Computed values

Compound	Symmetry	System	Theory	Remark	Result
CrPt₆Ga	P4/mmm, #123	-	PBEsol+DMFT	-	largest lasting moment of a d shell in the paramagnet 3.502 μB; largest instantaneous moment of a d shell 3.755 μB
VCo₃B₂	P6/mmm, #191	-	PBEsol+DMFT	-	largest lasting moment of a d shell in the paramagnet 0.721 μB; largest instantaneous moment of a d shell 2.031 μB; mass enhancement of the quasiparticles 1.533
RhPdNiAl	F-43m, #216	-	PBEsol+DMFT	-	largest lasting moment of a d shell in the paramagnet 0.718 μB; largest instantaneous moment of a d shell 1.131 μB
La₂NiInC	P4/mmm, #123	-	PBEsol+DMFT	-	largest lasting moment of a d shell in the paramagnet 0.108 μB; largest instantaneous moment of a d shell 1.096 μB; mass enhancement of the quasiparticles 1.103
SrMnIn₃	Pm-3m, #221	-	PBEsol+DMFT	-	largest lasting moment of a d shell in the paramagnet 3.087 μB; largest instantaneous moment of a d shell 3.364 μB
MgCrP₂O₇	C2, #5	As_{P}, x_As = 12.5%	PBEsol+DMFT	-	largest lasting moment of a d shell in the paramagnet 3.928 μB; largest instantaneous moment of a d shell 3.967 μB
TaW₂MoP₄	C2, #5	-	PBEsol+DMFT	-	largest lasting moment of a d shell in the paramagnet 0.097 μB; largest instantaneous moment of a d shell 1.723 μB; mass enhancement of the quasiparticles 1.030
La₄NiPdN₄	Cmmm, #65	-	PBEsol+DMFT	-	largest lasting moment of a d shell in the paramagnet 0.000 μB; largest instantaneous moment of a d shell 0.783 μB; mass enhancement of the quasiparticles 1.010
Hf₂CrN₃	Immm, #71	(001) facet, 18.4 Å thin film	PBEsol+DMFT	-	largest lasting moment of a d shell in the paramagnet 2.681 μB; largest instantaneous moment of a d shell 3.020 μB
α-MoB₂	-	Ga_{Mo}, sublattice concentration 1/8	PBEsol+DMFT	-	largest lasting moment of a d shell in the paramagnet 0.146 μB; largest instantaneous moment of a d shell 1.748 μB
Ba₂CrO₃F	P4/nmm, #129	v_{Ba} (q = 0) (next to 5 F and 4 O), 28-atom supercell	PBEsol+DMFT	-	largest lasting moment of a d shell in the paramagnet 2.908 μB; largest instantaneous moment of a d shell 3.059 μB
Cr₂TiTa₂C₅	R3m, #160	-	PBEsol+DMFT	not the ground state	largest lasting moment of a d shell in the paramagnet 1.478 μB; largest instantaneous moment of a d shell 2.324 μB